Simulation summary

Rb2LiNiF6 (Fm-3m, #225), spins alternating (001) planes
functional: PBEsol+SOC
largest orbital moment on one atom, in size: 0.106 μB